First-principles data

Within r²SCAN, Ag1 In5 Sc2 (Pbam) is found to have an average QTAIM atomic volume of Sc of 12.8 Å^3, an average QTAIM atomic volume of Ag of 22.4 Å^3 and an average QTAIM atomic volume of In of 25.0 Å^3.
Within r²SCAN+rVV10, Co(0001) on MoO2(010) (tugarinovite structure) (remark: this method failed its lab check) is found to have a work of interfacial separation per unit area of 1.96 J/m², a metal–substrate work of adhesion W_a (not exceeding 2σ_metal) of 1.96 J/m² and an equilibrium contact angle of 103 deg.
a CdTe(100)/Ag2SiS3(001) junction was studied in r²SCAN+rVV10, where its interface separation energy equals 0.758 J/m², its shortest interfacial contact distance equals 2.68 Å and its interface dipole equals 0.162 eV.
LuCu2O4 (I41/a) was studied in r²SCAN (remark: without LO-TO splitting), where its highest-frequency Γ mode without LO–TO splitting equals 653 cm^-1.
Within r²SCAN, O11 P2 Te3 (P2_1/c) is found to have a B/G of 1.39, a longitudinal wave speed c_L of 4.00 km/s, a shear-wave speed c_s of 2.42 km/s, a mean sound speed of 2.68 km/s, a Debye temperature of 330 K and a κ_ph,min of 0.84 W/mK.
Mn1 Ru5 Sc4 (P4/mmm) was studied in r²SCAN, where its magnetic moment per atom equals 0.00 Bohr magnetons per atom.
Pd1 Ru2 Sc3 Sn3 (P-62m) was studied in r²SCAN, where its per-atom electron population of the occupied Sn(5s) states equals 1.4, its centroid of the occupied Sn 5s PDOS (E_F = 0) equals -7.92 eV, its per-atom electron population of the occupied Sn(5p) states equals 2.9 and its centroid of the occupied Sn 5p PDOS (E_F = 0) equals -3.07 eV.
Within rev-vdW-DF2, TeAsI (P21/m) is found to have a lowest optical phonon frequency at Γ (imaginary shown as negative) of 53.83 cm^-1.
Within r²SCAN, Au2 Sc1 Zr1 (P4/mmm) is found to have a N_3d(E_F) of Sc in states/(eV·Sc atom) of 0.65, a N_4d(E_F) of Zr in states/(eV·Zr atom) of 1.07 and a N_5d(E_F) of Au in states/(eV·Au atom) of 0.10.
ZrTiAuN (Cmcm) was studied in r²SCAN, where its Drude plasma energy ħΩ_p equals 3.02 eV, its Fermi velocity v_F (rms) equals 4.03 ×10⁵ m/s, its ρ_0 × λ equals 24.3 ×10⁻¹⁶ Ω m², its ω_p,min equals 2.45 eV, its highest plasma frequency ω_p in any direction equals 3.66 eV and its resistivity–mean free path product along the best axis equals 17.7 ×10⁻¹⁶ Ω m².
Within HSE06 + spin-orbit coupling, electrons in Li3YBi2 (P-3m1) is found to have a Seebeck coefficient at 600 K and a carrier concentration of 1e+18 cm⁻³ of -24 uV/K, a Seebeck coefficient at 600 K and a carrier concentration of 1e+19 cm⁻³ of -26 uV/K, a Seebeck coefficient at 600 K and a carrier concentration of 1e+20 cm⁻³ of -42 uV/K and a Seebeck coefficient at 600 K and a carrier concentration of 1e+21 cm⁻³ of -70 uV/K.
Ca3HfZrO7 (I4mm) was studied in GW (G0W0@HSE06), where its theoretical minimum vertical band gap equals 5.866 eV.
the InP–In0.625Al0.1875Ga0.1875As heterointerface, coherently strained to (001)-oriented InP was studied in HSE06 + spin-orbit coupling, where its conduction band step from InP to In0.625Al0.1875Ga0.1875As equals -0.169 eV, its valence band step from In0.625Al0.1875Ga0.1875As to InP equals -0.359 eV, its theoretical E_g(InP) equals 1.384 eV and its theoretical E_g(In0.625Al0.1875Ga0.1875As) equals 0.856 eV.
A substitutional Mg impurity at the Al site (MgAl) in Al4 O15 Sc2 Sr6 (C2) (site 4c at 0.19 0.04 0.76, in the growth that favours it most) was studied in r²SCAN with HSE06 band edges (remark: further charges may be stable), where its defect formation energy with E_F halfway between the VBM and CBM equals -0.04 eV.
H1 O1 Se1 Yb1 (P2_1/m) was studied in HSE06 (remark: 4f levels left out), where its theoretical minimum vertical band gap equals 3.778 eV.
Within r²SCAN, Ag2 In1 Zn1 (P4mm) is found to have a formation energy per atom of 0.00 eV/atom.